| crystal | space group | functional | remark | result |
|---|---|---|---|---|
| NbPt2 | I4/mmm | DFT-r2SCAN | - | cell volume V 97.38 Å³; number of formula units Z 2; volume per atom 16.23 Å³ |
| ordered W0.5Mo0.5Se2 | Pm | GFN1-xTB (tight binding) | doubtful: it relaxed to a cell whose proportions differ from the given one's by over 8% | unit-cell volume (24 atoms) 461.4 Å³ |
| MgTl2HfTe4 | P4/nbm | DFT-PBEsol | - | unit-cell volume (16 atoms) 503.3 Å³; volume per atom 31.46 Å³ |
| Zr3MoN4 | Cmmm | PET-OMAD-S (machine-learned potential) | - | volume of the unit cell (16 atoms) 180.3 Å³ |